Computed values

Q: What does r2SCAN give for K5Au4Cd4 (space group I4/m)?
A: The calculated Eg is 0.0 eV.

Task: estimate the r2SCAN result for triclinic LaCaBaSbO6 (space group P-1, no. 2).
Answer: formation energy from the elements -2.8 eV per atom